Crystal & Symmetry & Case & Theory & Remark & Result & measured \\
\hline
IrNi8 & I4/mmm & - & r2SCAN & - & length of lattice vector a 7.483 angstrom; unit-cell parameter c 3.552 angstrom & - \\
ZrNiSi & P21/m & - & r2SCAN & - & V/N 14.8 Å³ per atom & - \\
EuFe2Si2 & I4/mmm & - & r2SCAN & - & 11 component of the elastic stiffness tensor in Voigt notation 151 GPa; 12 component of the elastic stiffness tensor in Voigt notation 60.1 GPa; 13 component of the elastic stiffness tensor in Voigt notation 58.0 GPa; 33 component of the elastic stiffness tensor in Voigt notation 162 GPa; 44 component of the elastic stiffness tensor in Voigt notation 82.2 GPa; 66 component of the elastic stiffness tensor in Voigt notation 72.8 GPa & - \\
Ba2VN3 & Cmce & Si_{N} defect, 8f site at (0, 0.1, 0.37), most favorable growth conditions for the defect & r2SCAN with HSE06 band edges & - & defect formation energy ΔHD,q (q = -1, EF = EV) 4.44 eV & - \\
Dy3CoAlS7 & P63 & - & r2SCAN & - & effective mass of holes in the a–b plane 11 m0; hole effective mass along [001] 2.3 m0 & - \\
La8Ge5Si & I-4 & - & r2SCAN & - & plasma energy ħω_p 0.46 eV; RMS Fermi velocity 3.46 ×10⁵ m/s; ρλ 880 ×10⁻¹⁶ Ω m²; minimum unscreened plasma frequency 0.45 eV; maximum plasma energy ħω_p 0.46 eV; ρ × λ (best axis) 857 ×10⁻¹⁶ Ω m² & - \\
ordered In0.75Ga0.25 & Pm-3m & fixed Mg3Ga cell & PBEsol & without LO-TO splitting & highest-frequency Γ mode without LO–TO splitting 170 cm^-1 & - \\
PdGe4 & Ccce & - & r2SCAN & - & ratio of absorption cross-section to particle volume for a small sphere suspended in water at wavelengths of 400 to 700 nm 8.2 μm²/μm³; ratio of absorption cross-section to particle volume for a small sphere suspended in water at wavelengths of 700 to 1350 nm 2.7 μm²/μm³ & - \\
Na2PbUS4 & P2/m & - & r2SCAN & - & computed band gap 0.70 eV & - \\
FeNi6Pd2 & C2/m & - & r2SCAN & - & EFG Vzz (Fe) 0.68 ×10²¹ V/m²; quadrupole asymmetry parameter for iron 0.87; EFG Vzz (Pd) -0.97 ×10²¹ V/m²; quadrupole asymmetry parameter for palladium 0.79; Pd NQCC (absolute value) 15.5 MHz; highest NQR transition frequency for Pd 4.25 MHz & - \\
SrTiO3 & P4mm & (100) surface, ending in half a plane of TiO2 over SrO, from the bulk band edges & HSE06 & - & surface EA 3.07 eV & SrTiO3 (Pm-3m): surface electron affinity 3.9 eV \\
Zn2InTaN4 & Pmn21 & hole carriers & r2SCAN with spin–orbit coupling & - & absolute Seebeck coefficient S(T = 900 K) at doping level N = 1e+18 cm⁻³ 752 μV/K; absolute Seebeck coefficient S(T = 900 K) at doping level N = 1e+19 cm⁻³ 554 μV/K; absolute Seebeck coefficient S(T = 900 K) at doping level N = 1e+20 cm⁻³ 359 μV/K; absolute Seebeck coefficient S(T = 900 K) at doping level N = 1e+21 cm⁻³ 182 μV/K & - \\
FeRuIrAl & F-43m & - & r2SCAN & - & V/N 13.3 Å³ per atom & - \\
Au6ZnSb & P4/mmm & - & r2SCAN & - & ratio of absorption cross-section to particle volume for a small sphere suspended in water at wavelengths of 400 to 700 nm 19 μm²/μm³; ratio of absorption cross-section to particle volume for a small sphere suspended in water at wavelengths of 700 to 1350 nm 2.9 μm²/μm³ & - \\
BaCu2RhF8 & C2/m & - & r2SCAN+U & - & Ba 5p orbital occupancy per atom 6.0; centre of gravity of the occupied Ba 5p states with respect to the Fermi energy -12.38 eV; Cu 3d orbital occupancy per atom 9.5; centre of gravity of the occupied Cu 3d states with respect to the Fermi energy -3.00 eV; Rh 4d orbital occupancy per atom 7.1; centre of gravity of the occupied Rh 4d states with respect to the Fermi energy -3.19 eV & - \\
Rb4CuSi2O7 (10-1) & P-1 & top layer Rb, then Rb and 2 O, from the bulk band edges & HSE06 & - & surface ionization energy 4.28 eV & - \\